[LDA] MgS (P42/mnm): cell volume = 182.9 Å³, number of formula units Z = 4